Simulation summary

At the r²SCAN+rVV10 level, KC8Cl (#156) shows a volumetric mass density of 1.98 g/cm³, a formation energy with respect to competing phases of 69 meV per atom, a cohesion energy of 6.78 eV per atom and a total density of states (TDOS) at EF of 0.00 per eV per atom.

At the r²SCAN+U+rVV10 level, Sr3Fe2O5Br2 (I4/mmm) shows a volumetric mass density of 5.14 g/cm³ and a formation energy with respect to competing phases of -19 meV per atom.

At the DFT-r2SCAN level, AcHO (Pnma) shows a volumetric mass density of 7.73 g/cm³, a formation energy with respect to competing phases of -61 meV per atom and a cohesion energy of 5.26 eV per atom.

At the DFT-r2SCAN level, Sr3Zn2In4P6 (R-3m) shows a volumetric mass density of 4.71 g/cm³ and a formation energy with respect to competing phases of 2 meV per atom.

At the DFT-r2SCAN level, RhPt8B (#160) shows a volumetric mass density of 19.40 g/cm³, a cohesion energy of 5.78 eV per atom and a total density of states (TDOS) at EF of 1.39 per eV per atom.

At the r²SCAN+rVV10 level, Na2Tl2P2S6 (#12) shows a volumetric mass density of 3.90 g/cm³, a formation energy with respect to competing phases of 7 meV per atom and a cohesion energy of 3.45 eV per atom.

According to r²SCAN+rVV10, Ta5MoAu2 (#115) has a volumetric mass density of 16.84 g/cm³, a cohesion energy of 6.96 eV per atom and a total density of states (TDOS) at EF of 1.30 per eV per atom.

According to r²SCAN+U, Ba3Co3O8 (#11) has a volumetric mass density of 6.06 g/cm³.

In the lab, Ga(OH)3 (söhngeite, Im-3) shows a density of 3.84 g/cm³ (measured specific gravity). At the r²SCAN+U+rVV10 level, Ga(OH)3 (#9) shows a volumetric mass density of 4.05 g/cm³.

According to r²SCAN+U, VW2O6 (P42/mnm) has a volumetric mass density of 8.50 g/cm³.

According to DFT-r2SCAN, Fe5Co3 (#123) has a volumetric mass density of 8.29 g/cm³, a formation energy with respect to competing phases of -1 meV per atom, a cohesion energy of 4.87 eV per atom and a total density of states (TDOS) at EF of 0.28 per eV per atom.

In experiments on TcSi (P213), the density is 7.848 g/cm³ (X-ray). According to DFT-r2SCAN, FeSi-type TcSi has a volumetric mass density of 7.84 g/cm³, a formation energy with respect to competing phases of -17 meV per atom, a cohesion energy of 5.99 eV per atom and a total density of states (TDOS) at EF of 0.68 per eV per atom.

Experimentally, Zr2Ni (I4/mcm) has a density of 7.234 g/cm³ (single crystal, 293 K). According to r²SCAN+rVV10, C16 Zr2Ni has a volumetric mass density of 7.36 g/cm³, a formation energy with respect to competing phases of -4 meV per atom, a cohesion energy of 5.93 eV per atom and a total density of states (TDOS) at EF of 0.94 per eV per atom.

According to DFT-PBEsol, Cu2Ge (#129) has a volumetric mass density of 8.28 g/cm³ and a total density of states (TDOS) at EF of 0.34 per eV per atom.

At the r²SCAN+D4 level, Hg3AlI4 (P-1) shows a volumetric mass density of 6.16 g/cm³ and a formation energy with respect to competing phases of 23 meV per atom.

As measured, Mg3(PO4)2 (P21/c) has a density of 2.76 g/cm³ (farringtonite). According to DFT-r2SCAN, farringtonite Mg3(PO4)2 (P21/c) has a volumetric mass density of 2.76 g/cm³, a formation energy with respect to competing phases of -52 meV per atom and a cohesion energy of 5.52 eV per atom.